Simulation summary

[HSEsol] Ca6AgAuIn4 (space group I4/mmm): volume of the unit cell (Z = 2) = 634.3 Å³
[SevenNet-0+D3(BJ) (machine-learned potential)] orthorhombic CaThBr6 (space group No. 51): volume of the unit cell (Z = 2) = 461.0 Å³